First-principles data

With DFT (r2SCAN), we obtain for Cu9SrSi4 [I4/mcm] a cell volume V (56 atoms) of 754.3 Å³. With rVV10, we obtain for PtGd [Pnma] a cell volume V (Z = 4) of 187.5 Å³. Calculations on Co2CsO4 [I-4] with r²SCAN+U yield a cell volume V of 274.5 Å³ and a number of atoms in the cell of 14. Calculations on InScO3 [R32] with DFT-PBEsol yield a cell volume V (hexagonal axes) of 366.4 Å³, a number of formula units Z of 6 and a volume per atom of 12.21 Å³. With DFT-PBEsol, we obtain for BiIn2 [P-6m2] a cell volume V of 83.39 Å³ and a number of atoms in the cell of 3. With optPBE-vdW, we obtain for Ga3NiZr2 [R-3m] a cell volume V (hexagonal axes) of 297.7 Å³ and a number of formula units Z of 3. With DFT-PBEsol, we obtain for Nb2PbBa2O8 [R-3m] a cell volume V (hexagonal axes) of 650.5 Å³ and a number of formula units Z of 3. With DFT (r2SCAN), we obtain for Al4Se3STe2 [Cm] a cell volume V (20 atoms) of 561.3 Å³. With DFT-PBE, we obtain for NbBiLi2O6 [R-3] a cell volume V (hexagonal axes, Z = 3) of 347.1 Å³. With PET-OMat-S (machine-learned potential), we obtain for GaBAs2 [R3m] a cell volume V (hexagonal axes, Z = 3) of 224.2 Å³. Calculations on GaAl2SbAs2 [I-4m2] with SevenNet-l3i5 (machine-learned potential) yield a cell volume V of 312.6 Å³ and a number of atoms in the cell of 12. With PET-MAD-S 1.6 (machine-learned potential), we obtain for Sn3Cd3S4Se2 [C2/m] a cell volume V of 559.8 Å³ and a number of atoms in the cell of 24. With DFT (r2SCAN), we obtain for TiKO2 [R-3m] a cell volume V (hexagonal axes, 12 atoms) of 150.8 Å³ and a volume per atom of 12.57 Å³. Calculations on rutile NiF2 [P42/mnm] with HSE06+D3 (remark: D3 may have made this false) yield a cell volume V (6 atoms) of 66.36 Å³. Calculations on Al5RuW2 [P4/mmm] with PET-MAD-S 1.6 (machine-learned potential) yield a cell volume V of 118.3 Å³, a number of atoms in the cell of 8 and a volume per atom of 14.79 Å³. Calculations on PbSc2SnO6 [R3] with DFT (r2SCAN) yield a cell volume V (hexagonal axes) of 391.6 Å³, a number of formula units Z of 3 and a volume per atom of 13.05 Å³. With DFT (r2SCAN), we obtain for Sr2TiSnO6 [Fm-3m] a cell volume V of 506.0 Å³ and a number of atoms in the cell of 40. Calculations on scheelite-type LaAsO4 with r²SCAN+rVV10 yield a cell volume V of 316.8 Å³ and a number of atoms in the cell of 24. Calculations on hcp Y [P63/mmc] with CHGNet 0.3.0 (machine-learned potential) yield a cell volume V of 65.82 Å³, a number of atoms in the cell of 2 and a volume per atom of 32.91 Å³. With DFT (r2SCAN), we obtain for GaMnFe2 [P4/mmm] a cell volume V (Z = 1) of 50.44 Å³ and a volume per atom of 12.61 Å³. Calculations on InBa2PO6 [P4/mmm] with DFT (r2SCAN) yield a cell volume V (10 atoms) of 132.4 Å³. With GFN1-xTB (tight binding), we obtain for B3N2As [C222] a cell volume V (Z = 4) of 198.3 Å³ and a volume per atom of 8.263 Å³. With DFT-PBEsol, we obtain for Nb2Zr2CN [P3m1] a cell volume V (6 atoms) of 89.07 Å³. Calculations on AuAg2MnS4 [I-42m] with DFT (r2SCAN) yield a cell volume V of 345.2 Å³ and a number of atoms in the cell of 16.